Compound; Space group; Theory; Remark; Result
orthorhombic Ni3Au3Pd2; No. 21; DFT-r2SCAN; -; "cell volume V 232.1 Å³; number of formula units Z 2; volume per atom 14.51 Å³"
orthorhombic La3VO6; No. 36; r2SCAN+U; -; unit cell volume (40 atoms) 640.4 Å³
orthorhombic SrPbZrTiO6; No. 25; MACE-MPA-0 (machine-learned potential); -; "unit cell volume 140.4 Å³; number of atoms in the cell 10; volume per atom 14.04 Å³"
trigonal Ba2NH; No. 164; DFT-PBEsol; -; "conventional cell volume (Z = 1) 88.40 Å³; volume per atom 22.10 Å³"
cubic perovskite KMgH3; -; DFT-PBEsol; -; "volume of the unit cell 62.81 Å³; number of formula units Z 1"
monoclinic CaMnFeThO6; No. 4; DFT-r2SCAN; -; "conventional cell volume 234.4 Å³; number of atoms in the cell 20; volume per atom 11.72 Å³"
rhombohedral NiGaF6; No. 148; DFT-r2SCAN; -; "conventional cell volume (hexagonal axes) 272.8 Å³; number of atoms in the cell 24"
orthorhombic TiCuZnSn; No. 47; PET-OMAD-S (machine-learned potential); -; "conventional cell volume (Z = 1) 62.13 Å³; volume per atom 15.53 Å³"
hexagonal YNi3Au2; No. 191; DFT-r2SCAN; -; conventional cell volume (Z = 1) 95.74 Å³
K2AuAs; Cmcm; DFT-PBE; -; "cell volume 492.5 Å³; number of atoms in the cell 16; volume per atom 30.78 Å³"
SnSiGe2; P3m1; PET-OMAD-S (machine-learned potential); -; "conventional cell volume 98.73 Å³; number of formula units Z 1; volume per atom 24.68 Å³"
Co2Sb2Se5; Pmn21; r2SCAN+rVV10; -; volume of the unit cell (Z = 2) 366.5 Å³
monoclinic Nb3Ge5As; No. 5; rev-vdW-DF2; -; "unit cell volume 302.6 Å³; number of formula units Z 2"
orthorhombic Mn4Fe3ZnC2; No. 47; DFT-r2SCAN; -; "conventional cell volume 118.0 Å³; number of formula units Z 1"
orthorhombic TaV3Pd4; No. 25; DFT-PBEsol; -; "unit cell volume 115.5 Å³; number of formula units Z 1"
cubic Li2Cr3VO8; No. 212; r2SCAN+U; -; "unit cell volume 558.3 Å³; number of atoms in the cell 56; volume per atom 9.970 Å³"
FeSi-type OsSi; -; PET-OMat-S (machine-learned potential); -; "cell volume 110.2 Å³; number of atoms in the cell 8"
ZnIn3BiTe4; P1; DFT-r2SCAN; -; volume of the unit cell (Z = 1) 319.8 Å³
hexagonal K5AgTe3; No. 189; DFT-PBEsol; -; cell volume V (Z = 1) 383.1 Å³
tetragonal LiZr2Sb3; No. 115; DFT-PBEsol; -; unit cell volume (6 atoms) 133.1 Å³
monoclinic TaNbMo2; No. 6; DFT (LDA); -; "cell volume 64.24 Å³; number of formula units Z 1"
orthorhombic Ba2LaGeS5; No. 36; r2SCAN+rVV10; -; "cell volume 991.4 Å³; number of formula units Z 4"
CdMgTe2; P3m1; DFT-PBEsol; -; "unit cell volume 135.3 Å³; number of formula units Z 1; volume per atom 33.83 Å³"
Pt2CdGa2; P-3m1; PET-OMat-S (machine-learned potential); -; "cell volume V 91.54 Å³; number of atoms in the cell 5"
hexagonal LaZnAsN; No. 186; DFT-r2SCAN; -; cell volume V (Z = 2) 164.2 Å³
triclinic Ta2Sb3As; No. 1; PET-MAD-S 1.6 (machine-learned potential); -; "volume of the conventional unit cell 128.5 Å³; number of formula units Z 1"
Mo15Co; Pm-3m; EAM (force field); -; unit-cell volume (Z = 1) 247.4 Å³
monoclinic AuSb; No. 11; WC; doubtful: it relaxed to a cell whose proportions differ from the given one's by over 8%; unit cell volume (4 atoms) 88.94 Å³
CuAl3; C2/m; optB88-vdW; -; cell volume V (Z = 2) 121.8 Å³
trigonal Zr2Pd3NiAl2; No. 156; DFT-PBEsol; -; "unit-cell volume (8 atoms) 129.3 Å³; volume per atom 16.16 Å³"
tetragonal Cs2AgSrF6; No. 139; DFT-r2SCAN; -; conventional cell volume (Z = 2) 390.8 Å³
Bi2In2Te5; P-3m1; r2SCAN+rVV10; -; unit-cell volume (Z = 1) 293.2 Å³